First-principles data

## S in Pm-3m, cubic
PBE+D3(BJ) results
unit cell volume (1 atom): 16.51 Å³

## HfPd in Cmcm, orthorhombic
DFT-r2SCAN results
unit cell volume: 147.8 Å³
number of atoms in the cell: 8